{"formula": "Pd8AgSn2", "sg": "Immm", "xc": "r2SCAN", "PDOS(E_F) of palladium 4d orbitals per eV per atom of Pd": 0.23, "PDOS(E_F) of silver 4d orbitals per eV per atom of Ag": 0.093, "PDOS(E_F) of tin 5s orbitals per eV per atom of Sn": 0.087, "PDOS(E_F) of tin 5p orbitals per eV per atom of Sn": 0.35}
{"formula": "monoclinic K₄H₂ClBr", "sg": "P2/m", "xc": "r2SCAN+D4", "remark": "doubtful", "hole effective mass (harmonic mean over directions) [m_e]": 3.630}
{"formula": "CuHgO2", "sg": "C2/m", "case": "(010) surface, 4.5 Å film", "xc": "HSE12", "magnetic moment per atom [μB/atom]": 0.08}
{"formula": "orthorhombic Ga₄N₂PAs", "sg": "Pmm2", "xc": "HSE06+D3(BJ)", "remark": "doubtful", "computed band gap [eV]": 0.28}
{"formula": "orthorhombic LaAgSn₂", "sg": "Cmcm", "xc": "r2SCAN", "bare intraband plasma frequency ħω_p [eV]": 3.52, "lowest of the three principal unscreened plasma energies [eV]": 3.47, "position of the lowest plasmon resonance [eV]": 12.26, "solar absorptivity of the opaque material [%]": 42, "T_lum (film thickness 10 nm) [%]": 22, "hyperbolic window width [eV]": 0.00}
{"formula": "monoclinic MnSc₂S₄", "sg": "C2/m", "case": "at a temperature of 300 K", "xc": "r2SCAN", "cubic force at classical thermal amplitudes (% of harmonic)": 18, "percentage share of four-phonon interactions in the scattering of heat-conducting phonons": 8, "coherence contribution to lattice thermal conductivity in percent": 7}
{"formula": "orthorhombic K₂NaGaP₂", "sg": "Ibam", "xc": "r2SCAN+rVV10", "formation energy from the elements [eV atom⁻¹]": -0.60}
{"formula": "monoclinic Fe₈Co₂Ga", "sg": "C2/m", "xc": "r2SCAN", "remark": "metallic, and in good metals electrons carry most of the heat", "bulk modulus divided by modulus of rigidity": 1.99, "v_l [km/s]": 5.99, "v_t [km/s]": 3.28, "mean acoustic wave velocity [km/s]": 3.66, "T_Debye [K]": 479, "κ_min [W/m-K]": 1.3}
{"formula": "monoclinic SrCrThN₄", "sg": "P2₁/m", "xc": "r2SCAN", "ΔE_hull [meV per atom]": 41, "atomization energy per atom [eV atom⁻¹]": 5.56, "density [g/cm³]": 6.42, "heat of formation with spin-orbit effects included [eV atom⁻¹]": -1.220}
{"formula": "cubic Cs₂Zn₃Sn₂Bi₆", "sg": "I4̄3m", "xc": "r2SCAN", "density [g/cm³]": 7.40, "atomization energy per atom [eV atom⁻¹]": 2.14}
{"formula": "LiLu2Se3", "sg": "Immm", "xc": "r2SCAN", "closest Li–Se contact distance [Å]": 2.77, "closest Lu–Se contact distance [Å]": 2.78}
{"formula": "monoclinic Al₃AsTe₃", "sg": "Cm", "xc": "r2SCAN+rVV10", "ΔE_hull [meV per atom]": 23, "atomization energy per atom [eV atom⁻¹]": 3.64, "density [g/cm³]": 4.46, "heat of formation with spin-orbit effects included [eV atom⁻¹]": -0.519}
{"formula": "tetragonal Pb₃SnSe₄", "sg": "P4/mmm", "xc": "GW (G0W0 from r2SCAN)", "remark": "doubtful: the gap is so narrow that the bands may be crossed or inverted", "computed E_g (direct) [eV]": 0.132}
{"formula": "monoclinic ordered ZrMoSi₀.₂₅Ge₀.₇₅", "sg": "Pm", "xc": "HSE06", "remark": "doubtful: it includes the strain energy of another functional's geometry", "formation energy from the elements [eV atom⁻¹]": -0.72}
{"formula": "La2IrCuSn4", "sg": "Amm2", "xc": "r2SCAN", "plasma frequency [eV]": 3.25, "square root of the mean-square Fermi velocity [×10⁵ m/s]": 5.18, "interconnect figure of merit ρλ [×10⁻¹⁶ Ω m²]": 26.1, "smallest principal plasma frequency [eV]": 2.13, "maximum plasma frequency [eV]": 3.97, "resistivity × MFP along the best axis [×10⁻¹⁶ Ω m²]": 18.6}
{"formula": "Ta3NbAsP3", "sg": "Cm", "xc": "r2SCAN", "formation energy from the elements [eV atom⁻¹]": -0.95}
{"formula": "rhombohedral CrPHS", "sg": "R3m", "xc": "r2SCAN + SOC", "valence-band spin splitting [meV]": 68, "conduction-band spin splitting Δ_c [meV]": 3}
{"formula": "tetragonal SrPd₂Sb₂", "sg": "P4/nmm", "xc": "r2SCAN", "density [g/cm³]": 7.70}
{"formula": "monoclinic SbS₂", "sg": "C2/m", "xc": "HSE06 + SOC", "intrinsic Seebeck coefficient at 900 K with DOS scattering [μV/K]": -78}
{"formula": "Ca2MnAlO5", "sg": "Ima2", "xc": "r2SCAN+U", "ε″ (interband, 0.5 eV)": 0.12, "ε″ (interband, 0.75 eV)": 0.68, "ε″ (interband, 1 eV)": 1.1, "ε″ (interband, 1.25 eV)": 1.2, "ε″ (interband, 1.5 eV)": 1.3, "ε″ (interband, 2 eV)": 1.5}
{"formula": "orthorhombic TbWB₄", "sg": "Pbam", "case": "at a temperature of 600 K", "xc": "r2SCAN", "phonon frequency below which 50% of the heat is carried [cm-1]": 90, "phonon frequency below which 90% of the heat is carried [cm-1]": 154}
{"formula": "KAgTl2O2", "sg": "Cm", "case": "on the lattice of KNaTl2O2", "xc": "DD-RSH-CAM", "computed E_g (direct) [eV]": 2.312}
{"formula": "orthorhombic LiIr₃O₈(100) slab", "sg": "Cmmm", "xc": "r2SCAN", "surface energy σ [J/m^2]": 1.02}
{"formula": "orthorhombic YMnC₂", "sg": "Cmcm", "case": "+−+− spin arrangement", "xc": "r2SCAN", "magnetic moment per atom [μB/atom]": 0.00}
{"formula": "orthorhombic ScMg₂Ni", "sg": "Cmcm", "xc": "r2SCAN", "ρλ product along the least favorable axis [×10⁻¹⁶ Ω m²]": 14.7}
{"formula": "tetragonal HfZrAu", "sg": "P4/mmm", "xc": "r2SCAN", "number of electrons in occupied 5d states per Hf atom": 3.0, "barycentre of the filled part of the Hf 5d band referenced to the Fermi energy [eV]": -1.91, "number of electrons in occupied 4d states per Zr atom": 3.1, "barycentre of the filled part of the Zr 4d band referenced to the Fermi energy [eV]": -1.77, "number of electrons in occupied 5d states per Au atom": 9.5, "barycentre of the filled part of the Au 5d band referenced to the Fermi energy [eV]": -5.34}
{"formula": "tetragonal ZrMoO₄", "sg": "I4₁/amd", "xc": "r2SCAN+U", "mean atomic volume [Å³/atom]": 10.5}
{"formula": "GeAsSe", "sg": "Pnna", "case": "+0.75% uniaxial strain along [010]", "xc": "rVV10", "lowest zone-center optical phonon frequency (negative if imaginary) [cm-1]": 24.15}
{"formula": "orthorhombic Co₃B₇O₁₃Br", "sg": "F222", "xc": "r2SCAN+U", "average Bader volume of Co [Å3]": 10.7, "average Bader volume of B [Å3]": 1.2, "average Bader volume of O [Å3]": 11.5, "average Bader volume of Br [Å3]": 31.0}
{"formula": "monoclinic LaAs₂", "sg": "P2₁/c", "case": "Ge substitutional on As (Ge_As), crystallographic site 4e, x/a = 0.28, y/b = 0.62, z/c = 0.45", "xc": "r2SCAN+rVV10 with HSE06 band edges", "unpaired electron number in the q = 0 state": 1, "unpaired electron number in the q = -1 state": 0.00}
{"formula": "non-crystalline ITZO (Zn:In:Sn = 58:23:19)", "xc": "r2SCAN+rVV10", "remark": "a learned potential made the glass; this method failed its lab check; its conductivities tend to be low", "thermal conductivity at 300 K from Allen-Feldman theory [W/m-K]": 0.797, "thermal diffusivity α at 300 K [mm²/s]": 0.299}
{"formula": "triclinic KZn(HSO₄)(SO₄)·2H₂O", "sg": "P1", "xc": "r2SCAN", "number of electrons in occupied 3p states per S atom": 1.2, "normalized first moment of the occupied S 3p projected density of states about the VBM [eV]": -6.13, "number of electrons in occupied 2p states per O atom": 5.0, "normalized first moment of the occupied O 2p projected density of states about the VBM [eV]": -3.19}